Computed values

cadmium monosulfide (CdS) (space group P4_2/mnm, no. 136)
functional: DFT-r2SCAN
unit cell volume (Z = 4): 213.3 Å³

Al2Ti3O5 (space group P1, no. 1)
functional: r2SCAN+U
volume of the unit cell: 403.2 Å³
number of formula units Z: 4
volume per atom: 10.08 Å³

titanium monosilicide (TiSi) (space group Cmmm, no. 65)
functional: DFT-PBE
unit-cell volume: 58.52 Å³
number of atoms in the cell: 4
volume per atom: 14.63 Å³

BaCu (space group P6_3/mmc, no. 194)
functional: vdW-DF3-opt2
unit-cell volume (Z = 4): 274.2 Å³

Bi2Mn4O9 (space group C2/c, no. 15)
functional: DFT-r2SCAN
unit cell volume (60 atoms): 730.8 Å³

Y3H2Te3 (space group R-3m, no. 166)
functional: r2SCAN+rVV10
unit cell volume (hexagonal axes): 525.6 Å³
number of atoms in the cell: 24

Ti3C2As (space group P6_3/mmc, no. 194)
functional: DFT-r2SCAN
unit cell volume: 146.3 Å³
number of atoms in the cell: 12
volume per atom: 12.19 Å³

Cr2NbO6 (space group P-42_1m, no. 113)
functional: r2SCAN+U
unit cell volume: 187.6 Å³
number of formula units Z: 2